Calculated properties

- hexagonal Ra2SrF6 (P-62m): hybrid DFT (HSE06) net spin moment 0.00 μB per atom